Calculated properties

vesignieite (BaCu3V2O10H2) (C2/m) by r2SCAN and HSE06 (remark: has imaginary modes) => electronic dielectric constant 3.88, optical refractive index 1.97, optical anisotropy Δn 0.060, below-gap reflectance 0.107, high-frequency polarizability α∞ 24.5 Å³ per formula unit, highest LO frequency of the IR-active modes 2850 cm-1 [measured: BaCu3V2O10H2 (vesignieite, C2/c): refractive index 2.053 (at 589 nm, least principal value)]
Ga2CuAgSe4 (I-4) by r²SCAN => electronic dielectric constant 8.94, ionic dielectric constant ε_ion 2.61, optical refractive index 2.99, optical anisotropy Δn 0.006, below-gap reflectance 0.249, high-frequency polarizability α∞ 32.3 Å³ per formula unit
BaZnO2 (Cmcm) by HSE06 => electronic dielectric constant 3.87, optical refractive index 1.97, optical anisotropy Δn 0.079, below-gap reflectance 0.106, high-frequency polarizability α∞ 7.23 Å³ per formula unit
RhKCs2F6 (Fm-3m) by r²SCAN => electronic dielectric constant 2.42, ionic dielectric constant ε_ion 3.80, optical refractive index 1.55, optical anisotropy Δn 0.000, below-gap reflectance 0.047, high-frequency polarizability α∞ 14.3 Å³ per formula unit
RuC4O4 (Ibam) by HSE06 => electronic dielectric constant 3.47, optical refractive index 1.86, optical anisotropy Δn 0.383, below-gap reflectance 0.091, high-frequency polarizability α∞ 14.6 Å³ per formula unit
BeZn3S4 (P-43m) by r²SCAN => electronic dielectric constant 5.32, ionic dielectric constant ε_ion 2.97, optical refractive index 2.31, optical anisotropy Δn 0.000, below-gap reflectance 0.156, high-frequency polarizability α∞ 20.5 Å³ per formula unit
Ba3Fe2RhO9 (P-3m1) by HSE06 => electronic dielectric constant 7.59, optical refractive index 2.75, optical anisotropy Δn 0.094, below-gap reflectance 0.218, high-frequency polarizability α∞ 32.1 Å³ per formula unit
Cd2SrSb2 (P-3m1) by r2SCAN and r2SCAN+rVV10 => electronic dielectric constant 13.0, ionic dielectric constant ε_ion 7.38, optical refractive index 3.60, optical anisotropy Δn 0.336, below-gap reflectance 0.320, high-frequency polarizability α∞ 28.8 Å³ per formula unit